Simulation summary

r²SCAN run on zincblende BP (F4̄3m, #216) finished: heat capacity per unit mass at 300 K = 0.700 kJ/(kg K)
r2SCAN+U+rVV10 shifted to the HSE06 gap run on monoclinic Br₄FeRbTl (P2₁, #4) finished: refractive index in the long-wavelength limit = 1.87, optical dielectric constant = 3.51, RI at 589 nm = 1.92, birefringence in the long-wavelength limit = 0.048, Δn(589 nm) = 0.055, Abbe no. = 23
r²SCAN run on tetragonal Ga₂Nb₃ (P4/mbm, #127) finished: Drude plasma energy = 3.7 eV, rms Fermi velocity = 0.49 ×10⁶ m/s, ħω_ln = 19 meV, Allen–Dynes root-mean-square phonon frequency ω2 = 22 meV, λ⟨ω²⟩ = 110 meV², phonon energy at 50% of the integrated e-ph coupling strength λ = 19 meV
r2SCAN+rVV10 run on NaICl6 (C2/c) finished: per-atom electron population of the occupied I(5p) states = 3.3, per-atom electron population of the occupied Cl(3p) states = 5.4, mean energy of the filled chlorine 3p states measured from the valence band edge = -1.61 eV